DFT results

[r2SCAN] Ag1 Ga2 Y2 (C2/m): interband imaginary permittivity ε″ at 3 eV = 8.9, interband imaginary permittivity ε″ at 5 eV = 9.1
[r2SCAN] Ag1 Lu2 Os1 (Fm-3m): interband imaginary permittivity ε″ at 3 eV = 13, interband imaginary permittivity ε″ at 5 eV = 8.4
[r2SCAN] Ru3 Sc2 V1 (Cmmm): interband imaginary permittivity ε″ at 3 eV = 21, interband imaginary permittivity ε″ at 5 eV = 14
[r2SCAN] Au1 La2 O2 (I4/mmm): interband imaginary permittivity ε″ at 0.5 eV = 5.9, interband imaginary permittivity ε″ at 0.75 eV = 2.5, interband imaginary permittivity ε″ at 1 eV = 2.8, interband imaginary permittivity ε″ at 1.25 eV = 1.7, interband imaginary permittivity ε″ at 1.5 eV = 1.0, interband imaginary permittivity ε″ at 2 eV = 1.1
[r2SCAN] Pt8 Sb1 Zn2 (C2/m): interband imaginary permittivity ε″ at 0.5 eV = 86, interband imaginary permittivity ε″ at 0.75 eV = 56, interband imaginary permittivity ε″ at 1 eV = 50, interband imaginary permittivity ε″ at 1.25 eV = 38, interband imaginary permittivity ε″ at 1.5 eV = 32, interband imaginary permittivity ε″ at 2 eV = 24
[r2SCAN] Cu5 Pt2 (C2/c): interband imaginary permittivity ε″ at 3 eV = 11, interband imaginary permittivity ε″ at 5 eV = 5.1
[r2SCAN] Ca2Zn2GeSi (P-6m2): interband imaginary permittivity ε″ at 0.5 eV = 1.7, interband imaginary permittivity ε″ at 0.75 eV = 0.07, interband imaginary permittivity ε″ at 1 eV = 0.07, interband imaginary permittivity ε″ at 1.25 eV = 22, interband imaginary permittivity ε″ at 1.5 eV = 27, interband imaginary permittivity ε″ at 2 eV = 27
[r2SCAN] Sr4Rh9Ga5 (R-3m): interband imaginary permittivity ε″ at 0.5 eV = 68, interband imaginary permittivity ε″ at 0.75 eV = 56, interband imaginary permittivity ε″ at 1 eV = 39, interband imaginary permittivity ε″ at 1.25 eV = 33, interband imaginary permittivity ε″ at 1.5 eV = 28, interband imaginary permittivity ε″ at 2 eV = 17
[r2SCAN] Au4 Ga3 Pd1 Sr2 (P-4m2): interband imaginary permittivity ε″ at 0.5 eV = 91, interband imaginary permittivity ε″ at 0.75 eV = 44, interband imaginary permittivity ε″ at 1 eV = 27, interband imaginary permittivity ε″ at 1.25 eV = 22, interband imaginary permittivity ε″ at 1.5 eV = 19, interband imaginary permittivity ε″ at 2 eV = 14
[r2SCAN] TiNbVMo (F-43m): interband imaginary permittivity ε″ at 0.5 eV = 85, interband imaginary permittivity ε″ at 0.75 eV = 54, interband imaginary permittivity ε″ at 1 eV = 51, interband imaginary permittivity ε″ at 1.25 eV = 46, interband imaginary permittivity ε″ at 1.5 eV = 29, interband imaginary permittivity ε″ at 2 eV = 21
[r2SCAN] Al1 Pd1 Sc1 Zn1 (F-43m): interband imaginary permittivity ε″ at 3 eV = 8.6, interband imaginary permittivity ε″ at 5 eV = 9.7
[r2SCAN] Cu1 Ir1 Mg2 (P4/mmm): interband imaginary permittivity ε″ at 0.5 eV = 47, interband imaginary permittivity ε″ at 0.75 eV = 41, interband imaginary permittivity ε″ at 1 eV = 42, interband imaginary permittivity ε″ at 1.25 eV = 24, interband imaginary permittivity ε″ at 1.5 eV = 30, interband imaginary permittivity ε″ at 2 eV = 17
[r2SCAN] Al1 Ge2 Pd8 (Immm): interband imaginary permittivity ε″ at 3 eV = 10, interband imaginary permittivity ε″ at 5 eV = 6.1
[r2SCAN] Sc2Pt2Si3 (Cmcm): interband imaginary permittivity ε″ at 3 eV = 15, interband imaginary permittivity ε″ at 5 eV = 10
[r2SCAN] Ga2 Ni4 Y1 Zn1 (R-3m): interband imaginary permittivity ε″ at 3 eV = 7.5, interband imaginary permittivity ε″ at 5 eV = 6.6
[r2SCAN] Pd2CuGe (Cmcm): interband imaginary permittivity ε″ at 0.5 eV = 71, interband imaginary permittivity ε″ at 0.75 eV = 28, interband imaginary permittivity ε″ at 1 eV = 24, interband imaginary permittivity ε″ at 1.25 eV = 23, interband imaginary permittivity ε″ at 1.5 eV = 16, interband imaginary permittivity ε″ at 2 eV = 16
[r2SCAN] Al3 Au1 Y1 (Pnma): interband imaginary permittivity ε″ at 3 eV = 21, interband imaginary permittivity ε″ at 5 eV = 6.6
[r2SCAN] Nb2V3Ir (P63/mmc): interband imaginary permittivity ε″ at 3 eV = 18, interband imaginary permittivity ε″ at 5 eV = 13
[r2SCAN] As4 Hf1 Sc2 Zr1 (P2/m): interband imaginary permittivity ε″ at 0.5 eV = 9.6, interband imaginary permittivity ε″ at 0.75 eV = 9.4, interband imaginary permittivity ε″ at 1 eV = 7.4, interband imaginary permittivity ε″ at 1.25 eV = 7.1, interband imaginary permittivity ε″ at 1.5 eV = 7.3, interband imaginary permittivity ε″ at 2 eV = 8.9
[r2SCAN] Mg1 Pd5 Pt6 (Immm): interband imaginary permittivity ε″ at 3 eV = 11, interband imaginary permittivity ε″ at 5 eV = 4.3
[r2SCAN] NaBa3Si23 silicon clathrate: interband imaginary permittivity ε″ at 0.5 eV = 89, interband imaginary permittivity ε″ at 0.75 eV = 39, interband imaginary permittivity ε″ at 1 eV = 23, interband imaginary permittivity ε″ at 1.25 eV = 12, interband imaginary permittivity ε″ at 1.5 eV = 10, interband imaginary permittivity ε″ at 2 eV = 5.3
[r2SCAN] hexagonal zirconium ruthenium phosphide: interband imaginary permittivity ε″ at 3 eV = 20, interband imaginary permittivity ε″ at 5 eV = 9.5
[r2SCAN] In2 Ir2 Zn1 (C2/c): interband imaginary permittivity ε″ at 3 eV = 12, interband imaginary permittivity ε″ at 5 eV = 11
[r2SCAN] As1 Pd8 Sc2 (P4/mmm): interband imaginary permittivity ε″ at 3 eV = 14, interband imaginary permittivity ε″ at 5 eV = 7.9
[r²SCAN+rVV10] Ba2BiAs2 (Immm): interband imaginary permittivity ε″ at 3 eV = 12, interband imaginary permittivity ε″ at 5 eV = 6.5
[r2SCAN] Mg4 Rh1 Sn2 (Cmmm): interband imaginary permittivity ε″ at 0.5 eV = 29, interband imaginary permittivity ε″ at 0.75 eV = 22, interband imaginary permittivity ε″ at 1 eV = 23, interband imaginary permittivity ε″ at 1.25 eV = 17, interband imaginary permittivity ε″ at 1.5 eV = 22, interband imaginary permittivity ε″ at 2 eV = 17
[r2SCAN] Fe1 Pt5 (P-62m): interband imaginary permittivity ε″ at 3 eV = 15, interband imaginary permittivity ε″ at 5 eV = 6.2
[r2SCAN] Ag1 Sc2 Si3 (Fmmm): interband imaginary permittivity ε″ at 0.5 eV = 64, interband imaginary permittivity ε″ at 0.75 eV = 31, interband imaginary permittivity ε″ at 1 eV = 29, interband imaginary permittivity ε″ at 1.25 eV = 22, interband imaginary permittivity ε″ at 1.5 eV = 23, interband imaginary permittivity ε″ at 2 eV = 21
[r2SCAN] As2 P1 Se3 Y6 (C2/m): interband imaginary permittivity ε″ at 0.5 eV = 13, interband imaginary permittivity ε″ at 0.75 eV = 4.4, interband imaginary permittivity ε″ at 1 eV = 7.6, interband imaginary permittivity ε″ at 1.25 eV = 2.9, interband imaginary permittivity ε″ at 1.5 eV = 1.6, interband imaginary permittivity ε″ at 2 eV = 0.99
[r2SCAN] Ca2 Cu1 Rh4 Sb3 (P-4m2): interband imaginary permittivity ε″ at 3 eV = 8.7, interband imaginary permittivity ε″ at 5 eV = 5.8
[r2SCAN] Mg4 Zn1 (I4/m): interband imaginary permittivity ε″ at 0.5 eV = 133, interband imaginary permittivity ε″ at 0.75 eV = 114, interband imaginary permittivity ε″ at 1 eV = 64, interband imaginary permittivity ε″ at 1.25 eV = 40, interband imaginary permittivity ε″ at 1.5 eV = 21, interband imaginary permittivity ε″ at 2 eV = 10
[r2SCAN] Co4 Pd1 Rh1 (F-43m): interband imaginary permittivity ε″ at 3 eV = 20, interband imaginary permittivity ε″ at 5 eV = 5.4